Computed values

cadmium germanium nitride (CdGeN<sub>2</sub>) in #33 by r2SCANh → conventional cell volume 208.2 Å³, number of formula units Z 4, volume per atom 13.01 Å³